| Compound | Symmetry | Functional | Remark | Result |
|---|---|---|---|---|
| W2Mo2GeSi7 | Pm | PBE | - | unit cell volume 166.4 Å³; number of formula units Z 1; volume per atom 13.86 Å³ |
| rhombohedral Ti7Sn4 | R-3m | r²SCAN+rVV10 | - | conventional cell volume (hexagonal axes, Z = 3) 627.0 Å³ |
| orthorhombic La5Ga2Sn2 | Cmce | r2SCAN | - | unit-cell volume (Z = 4) 1153 Å³; volume per atom 32.03 Å³ |
| orthorhombic Hf3VO8 | Amm2 | PBE | - | unit cell volume (Z = 2) 261.0 Å³ |
| monoclinic LaAsP4 | P21/m | r2SCAN | - | volume of the conventional unit cell (12 atoms) 276.8 Å³ |
| B20 CoSi | P213 | GFN1-xTB (tight binding) | - | unit cell volume 91.88 Å³; number of formula units Z 4 |
| rhombohedral YSc2InN4 | R3m | PBEsol | - | volume of the unit cell (hexagonal axes) 295.1 Å³; number of formula units Z 3 |
| cubic Cu3AgI4 | P-43m | PBEsol | - | conventional cell volume 223.3 Å³; number of formula units Z 1 |
| rhombohedral AlAg | R-3m | PBE | - | volume of the conventional unit cell (hexagonal axes) 101.8 Å³; number of atoms in the cell 6; volume per atom 16.97 Å³ |
| monoclinic Ga4NAsPSb | C2 | HSE06 | - | unit cell volume 317.0 Å³; number of formula units Z 2 |
| triclinic NaPb2PuBr8 | P-1 | r²SCAN+rVV10 | - | volume of the conventional unit cell (12 atoms) 413.9 Å³ |
| tetragonal CrPt5 | P4/mmm | r2SCAN | - | conventional cell volume (Z = 1) 90.06 Å³; volume per atom 15.01 Å³ |
| triclinic CsLi10MgGeSb3S16 | P-1 | r²SCAN+rVV10 | - | unit cell volume 1484 Å³; number of formula units Z 2 |
| MnP-type WP | Pnma | mBEEF | - | unit-cell volume 112.9 Å³; number of atoms in the cell 8 |
| triclinic C20H22N8Pd | P-1 | r²SCAN+rVV10 | - | unit cell volume (Z = 1) 459.5 Å³ |
| CoMnFe2O6 | R3 | r²SCAN+U | - | volume of the unit cell (hexagonal axes, Z = 3) 296.7 Å³; volume per atom 9.890 Å³ |
| rhombohedral Ag2Br3 | R-3c | GFN1-xTB (tight binding) | - | conventional cell volume (hexagonal axes, Z = 6) 820.0 Å³; volume per atom 27.33 Å³ |
| trigonal Li3YP2 | P-3m1 | mBEEF | - | unit cell volume 94.50 Å³; number of atoms in the cell 6 |
| trigonal LiYCu2P2 | P-3m1 | r2SCAN | - | cell volume V (Z = 1) 89.70 Å³ |
| rhombohedral Sc4SeO2 | R-3m | SevenNet-0 (machine-learned potential) | doubtful: it relaxed to a cell whose proportions differ from the given one's by over 8% | volume of the conventional unit cell (hexagonal axes) 315.4 Å³; number of formula units Z 3; volume per atom 15.02 Å³ |
| rhombohedral RbCrF6 | R-3 | r²SCAN+U | - | cell volume (hexagonal axes, Z = 3) 358.6 Å³ |
| trigonal Hf2SnSSe5 | P3m1 | LDA | - | unit cell volume (9 atoms) 211.8 Å³ |
| orthorhombic PbHgS2 | Amm2 | r²SCAN+rVV10 | - | unit cell volume 194.5 Å³; number of formula units Z 2 |
| monoclinic Zn3Ga3Sb2AsS3 | Cm | r2SCAN | - | unit cell volume (24 atoms) 559.9 Å³; volume per atom 23.33 Å³ |